Computed values

Compound & Symmetry & Theory & Remark & Net moment [μB/formula unit] \\
\hline
Mo-Ir-Cu compound MoIrCu & P2/m & DFT (r2SCAN) & - & 0.00 \\
Co-Cu compound CoCu$_3$ & Cmmm & HISS & another spin order may be lower & 1.87 \\
monoclinic Ag$_2$CO$_3$ & - & DFT (r2SCAN) & - & 0.00 \\
YCr$_2$SiP & I4mm & TM & not the ground state & 1.97 \\
Co-Fe-Ga compound Co$_2$FeGa & Fm-3m & DFT (r2SCAN) & - & 5.2 \\
Li2CeCl6 & P42/mnm & DFT (r2SCAN) & - & 0.00 \\
Co-Ni-Cu compound CoNi$_8$Cu$_6$ & P-3m1 & DFT (r2SCAN) & the magnetic order is undecided & 7.7 \\
barium calcium arsenide (Ba$_2$CaAs$_4$) & Fdd2 & r²SCAN+rVV10 & - & 0.00 \\
Gd-Y-Pt-Pb compound GdYPt$_2$Pb$_2$ & R3m & hybrid DFT (HSE06) & another spin order may be lower & 7.77 \\
Sn$_3$BrF$_5$ & P2$_1$/c & DFT (r2SCAN) & - & 0.00 \\
antifluorite Li$_2$Se & Fm-3m & r²SCAN+rVV10 & - & 0.00 \\
La-Ga compound LaGa$_2$ & P6/mmm & DFT (r2SCAN) & - & 0.00 \\